{"compound": "Al₃NAs₂", "space_group": "Imm2", "method": "PET-MAD-S 1.6 (machine-learned potential)", "cell volume (Z = 2) [Å³]": 213.4}